r²SCAN gives Y6GaSe3S2 [C2/m] a volume of 23.5 Å³/atom.
MACE-MPA-0 (machine-learned potential) gives Ti2TaMo2(0001) [R-3m] (film 9.2 angstroms in thickness) a surface energy of 2.24 J/m2.
r2SCAN+rVV10 gives fcc Al(100)/cubic LaTe(100) a work of separation of 1.24 J/m², a shortest distance across of 3.09 Å and a contact potential of 1.57 eV.
r2SCAN shifted to the HSE06 gap predicts that NaSr3OsO6 [R-3c] has a refractive index at long wavelengths of 2.04, an electronic permittivity of 4.15, a refractive index at 589 nm of 2.14, a birefringence at long wavelengths of 0.009, a birefringence at 589 nm of 0.023 and a Abbe number of 8.1.
r²SCAN gives BaAl2Sb2O7(0001) [R32] (terminated by half a plane of Ba, with 3 O beneath) an outer atoms move out from slab middle (Ba) of -0.70 Å.
r2SCAN+rVV10 gives BaErAl3SiO3N4 [P63mc] a shear modulus of 100 GPa and a Young's modulus of 250 GPa.
r²SCAN gives Ir3In [I4/mmm] a resistivity from phonons at 300 K (in the basal plane) of 27.71 μΩ cm, a resistivity from phonons at 300 K (along c) of 62.67 μΩ cm, an electron-phonon coupling constant λ of 0.499 and an electrons' mean free path at 300 K of 8.287 nm.
r2SCAN+rVV10 predicts that C16H11ClO [P1] has a hole mass (harmonic mean over directions) of 2.570 m_e.
r²SCAN predicts that LaMg6Ge2 [P4/mmm] has an interband ε2 (0.5 eV) of 65, an interband ε2 (0.75 eV) of 60, an interband ε2 (1 eV) of 50, an interband ε2 (1.25 eV) of 38, an interband ε2 (1.5 eV) of 33 and an interband ε2 (2 eV) of 29.
r²SCAN predicts that Y2Ni3RhP4 [P-4m2] has a band centre from the Fermi level (filled shells, P 3p) of -4.99 eV.
LAK gives CuAgSb2S4 [Pmn21] (remark: doubtful: it includes the strain energy of another functional's geometry) a formation energy of -0.33 eV/atom.
r²SCAN predicts that a dilute In solute in ScHfN2 [R-3m] has a heat of solution of In of 2.49 eV, a heat of solution of In at saturation of 2.49 eV and a change of volume by one atom of In of 2.2 Å³.